First-principles data

formula & symmetry & case & theory & remark & result \\
\hline
magnesium sulfate (MgSO₄) & Pnma & hydrogen at an interstitial site, in the growth that favours it most & r²SCAN with HSE06 band edges & - & formation energy E_f of the defect with charge +1 for a Fermi level at the top of the valence band -2.01 eV; formation energy E_f of the defect with charge 0 for a Fermi level at the top of the valence band 3.31 eV; formation energy E_f of the defect with charge -1 for a Fermi level at the top of the valence band 7.79 eV \\
Na14Mg2Te9 & P-3 & F on Te's site, site 6g at 0.05 0.69 0.66, in the growth that favours it most & r²SCAN+rVV10 with HSE06 band edges & - & formation energy E_f of the defect with charge +1 for a Fermi level at the top of the valence band -0.20 eV \\
Sr2P6O17 & P21 & interstitial Sr, in the growth that favours it most & r²SCAN with HSE06 band edges & further charges may be stable & formation energy E_f of the defect with charge +2 for a Fermi level at the top of the valence band -3.11 eV; formation energy E_f of the defect with charge 0 for a Fermi level at the top of the valence band 4.81 eV \\
MgGaF5 & C2221 & Ga on Mg's site, in the growth that favours it most & r²SCAN with HSE06 band edges & - & formation energy E_f of the defect with charge +1 for a Fermi level at the top of the valence band -5.03 eV; formation energy E_f of the defect with charge 0 for a Fermi level at the top of the valence band 2.01 eV; formation energy E_f of the defect with charge -1 for a Fermi level at the top of the valence band 8.85 eV \\
Mg2HgSe3 & Cc & Li on Mg's site, site 4a at 0.0 0.25 0.5, in the growth that favours it most & r²SCAN+rVV10 with HSE06 band edges & - & formation energy E_f of the defect with charge +1 for a Fermi level at the top of the valence band 0.86 eV; formation energy E_f of the defect with charge 0 for a Fermi level at the top of the valence band 0.98 eV; formation energy E_f of the defect with charge -1 for a Fermi level at the top of the valence band 1.47 eV \\
ordered Mg₀.₅Zn₀.₅Se & I4̄2d & zinc on the magnesium site, in the growth that favours it most & r²SCAN+rVV10 with HSE06 band edges & - & formation energy E_f of the defect with charge +2 for a Fermi level at the top of the valence band 0.69 eV; formation energy E_f of the defect with charge 0 for a Fermi level at the top of the valence band 0.00 eV \\
h-yttrium indium oxide & - & hydrogen at an interstitial site, in the growth that favours it most & r²SCAN with HSE06 band edges & - & formation energy E_f of the defect with charge +1 for a Fermi level at the top of the valence band -1.74 eV; formation energy E_f of the defect with charge -1 for a Fermi level at the top of the valence band 4.85 eV \\
zirconium trisulfide (ZrS₃) & P2₁/m & fluorine substituting for sulfur, site 2e at 0.74 0.25 0.45, in the growth that favours it most & r²SCAN+rVV10 with HSE06 band edges & further charges may be stable & formation energy E_f of the defect with charge +1 for a Fermi level at the top of the valence band 0.10 eV; formation energy E_f of the defect with charge 0 for a Fermi level at the top of the valence band 1.97 eV \\
ScGa7N8 & Cm & V on Sc's site, in the growth that favours it most & r²SCAN with HSE06 band edges & further charges may be stable & formation energy E_f of the defect with charge +2 for a Fermi level at the top of the valence band -3.79 eV; formation energy E_f of the defect with charge +1 for a Fermi level at the top of the valence band -2.09 eV; formation energy E_f of the defect with charge 0 for a Fermi level at the top of the valence band 0.25 eV \\
CuSi₂P₃ & Cc & copper-site vacancy, in the growth that favours it most & r²SCAN with HSE06 band edges & - & formation energy E_f of the defect with charge 0 for a Fermi level at the top of the valence band 1.08 eV; formation energy E_f of the defect with charge -1 for a Fermi level at the top of the valence band 1.13 eV \\
BaSnS3 & Pnma & Ho on Ba's site, in the growth that favours it most & r²SCAN+rVV10 with HSE06 band edges & further charges may be stable & formation energy E_f of the defect with charge +1 for a Fermi level at the top of the valence band -0.56 eV \\
La3Cu3Sb4 & I-43d & La on Cu's site, in the growth that favours it most & r²SCAN with HSE06 band edges & further charges may be stable & formation energy E_f of the defect with charge +2 for a Fermi level at the top of the valence band 4.76 eV \\
c-indium oxide & - & chlorine at an interstitial site, in the growth that favours it most & r²SCAN with HSE06 band edges & further charges may be stable & formation energy E_f of the defect with charge +3 for a Fermi level at the top of the valence band 2.36 eV; formation energy E_f of the defect with charge +2 for a Fermi level at the top of the valence band 2.90 eV; formation energy E_f of the defect with charge +1 for a Fermi level at the top of the valence band 3.32 eV; formation energy E_f of the defect with charge 0 for a Fermi level at the top of the valence band 5.04 eV; formation energy E_f of the defect with charge -1 for a Fermi level at the top of the valence band 6.85 eV \\
ordered Mg₀.₅Zn₀.₅Te & P4̄m2 & interstitial magnesium, in the growth that favours it most & r²SCAN+rVV10 with HSE06 band edges & - & formation energy E_f of the defect with charge +2 for a Fermi level at the top of the valence band -0.85 eV \\
ordered ZrSe₀.₅S₁.₅ & C2/m & chlorine substituting for sulfur, site 4i at 0.37 0 0.05, in the growth that favours it most & r²SCAN+rVV10 with HSE06 band edges & - & formation energy E_f of the defect with charge +1 for a Fermi level at the top of the valence band -1.07 eV; formation energy E_f of the defect with charge 0 for a Fermi level at the top of the valence band 0.26 eV \\
Rb₂Hg₃S₄ & Ibam & sulfur on the mercury site, site 8g at 0 0.34 0.25, in the growth that favours it most & r²SCAN+rVV10 with HSE06 band edges & further charges may be stable; From another starting structure this defect rearranged the whole cell, so a lower form exists, its energies are upper limits, and its levels may be wrong & formation energy E_f of the defect with charge +2 for a Fermi level at the top of the valence band -0.85 eV; formation energy E_f of the defect with charge +1 for a Fermi level at the top of the valence band -0.17 eV; formation energy E_f of the defect with charge 0 for a Fermi level at the top of the valence band 0.89 eV \\
monoclinic ZrO2 & P21/c & Ni on Zr's site, in the growth that favours it most & r²SCAN with HSE06 band edges & - & formation energy E_f of the defect with charge -4 for a Fermi level at the top of the valence band 16.59 eV \\
magnesium orthosilicate (Mg₂SiO₄) & P3̄m1 & aluminum substituting for silicon, in the growth that favours it most & r²SCAN with HSE06 band edges & further charges may be stable & formation energy E_f of the defect with charge 0 for a Fermi level at the top of the valence band 1.80 eV; formation energy E_f of the defect with charge -1 for a Fermi level at the top of the valence band 3.88 eV \\
zinc-blende gallium antimonide & F4̄3m & antimony-site vacancy, in the growth that favours it most & r²SCAN+rVV10 with HSE06 band edges & further charges may be stable & formation energy E_f of the defect with charge +1 for a Fermi level at the top of the valence band 2.65 eV; formation energy E_f of the defect with charge -1 for a Fermi level at the top of the valence band 3.17 eV; formation energy E_f of the defect with charge -2 for a Fermi level at the top of the valence band 3.83 eV; formation energy E_f of the defect with charge -3 for a Fermi level at the top of the valence band 4.57 eV \\
Zn₂SnSiN₄ & Pmn2₁ & silicon on the tin site, in equilibrium with the phases into which the crystal would decompose & r²SCAN with HSE06 band edges & - & formation energy E_f of the defect with charge 0 for a Fermi level at the top of the valence band 0.90 eV \\
GaPSeS3 & P1 & N on S's site, site 1a at 0.36 0.86 0.26, in the growth that favours it most & r²SCAN with HSE06 band edges & further charges may be stable & formation energy E_f of the defect with charge +1 for a Fermi level at the top of the valence band 2.94 eV; formation energy E_f of the defect with charge 0 for a Fermi level at the top of the valence band 2.46 eV; formation energy E_f of the defect with charge -1 for a Fermi level at the top of the valence band 3.38 eV \\
CuGeAsS & R3m & carbon substituting for arsenic, in the growth that favours it most & r²SCAN with HSE06 band edges & - & formation energy E_f of the defect with charge 0 for a Fermi level at the top of the valence band 2.36 eV; formation energy E_f of the defect with charge -1 for a Fermi level at the top of the valence band 2.43 eV \\
4H-silicon carbide & P6₃mc & germanium substituting for carbon, site 2b at 1/3 2/3 0.44, in the growth that favours it most & r²SCAN with HSE06 band edges & further charges may be stable & formation energy E_f of the defect with charge +1 for a Fermi level at the top of the valence band 3.58 eV; formation energy E_f of the defect with charge 0 for a Fermi level at the top of the valence band 4.23 eV \\
CuGa₃As₂Te₂ & P4̄m2 & gallium on the copper site, in the growth that favours it most & r²SCAN+rVV10 with HSE06 band edges & further charges may be stable & formation energy E_f of the defect with charge +2 for a Fermi level at the top of the valence band 0.30 eV; formation energy E_f of the defect with charge +1 for a Fermi level at the top of the valence band 1.20 eV; formation energy E_f of the defect with charge 0 for a Fermi level at the top of the valence band 2.12 eV \\